DFT-r2SCAN predicts that Fe₄Rh (R-3m) has an E_hull of 13 meV per atom, a cohesive energy of 4.94 eV atom⁻¹, a Fermi-level density of states of 0.38 per eV per atom, a band-structure Sommerfeld coefficient γ_band of 4.50 mJ/(mol K²) and a mass density of 8.71 g/cm³.